Calculated properties

crystal  symmetry  method  result
Li3CuCl4  R3m  DFT (PBEsol)  volume of the unit cell (hexagonal axes, Z = 3) 470.3 Å³
YRh3Si2  P6/mmm  r2SCAN meta-GGA  unit-cell volume (Z = 1) 95.20 Å³
Nb5CN4  R-3m  r2SCAN meta-GGA  unit cell volume (hexagonal axes) 326.1 Å³; number of formula units Z 3
Fe7PtN2  P4/mmm  r2SCAN meta-GGA  cell volume V (10 atoms) 111.4 Å³; volume per atom 11.14 Å³
Cu3Si4O12  Im-3  r2SCAN meta-GGA  conventional cell volume (38 atoms) 319.3 Å³
zircon-type LuVO4  I41/amd  vdW-DF-cx  volume of the conventional unit cell (24 atoms) 306.0 Å³; volume per atom 12.75 Å³
PbSnS2  R-3m  rev-vdW-DF2  volume of the unit cell (hexagonal axes) 306.3 Å³; number of atoms in the cell 12; volume per atom 25.52 Å³
TiMo2RuN2  Imm2  PET-MAD-S 1.6 (machine-learned potential)  cell volume V (12 atoms) 140.9 Å³; volume per atom 11.74 Å³